First-principles data

| Compound | Symmetry | Functional | Result |
|---|---|---|---|
| Tl2TcI4Br2 | #12 | r²SCAN+rVV10 shifted to the HSE06 gap | refractive index for 589 nm light polarised at an angle of 61° to the a-axis 2.98; n(589 nm) at 22° from c 3.36; RI at 589 nm (along b) 3.43 |
| RbLaO2 | #194 | r²SCAN shifted to the HSE06 gap | refractive index perpendicular to the c axis at 589 nm 1.92; refractive index for 589 nm light polarised parallel to the c-axis 1.83 |